Simulation summary

Q: What does r2SCAN give for Ir3TiSc2 (P4/mmm)?
A: The energy above hull (E_hull) is 17 meV/atom, the energy of cohesion is 6.74 eV/atom, the total density of states (TDOS) at EF is 0.42 per eV per atom, the unrenormalised electronic heat capacity coefficient is 5.94 mJ/(mol K²), the D_calc is 12.29 g cm⁻³ and the energy of formation including the spin-orbit interaction is -1.038 eV/atom.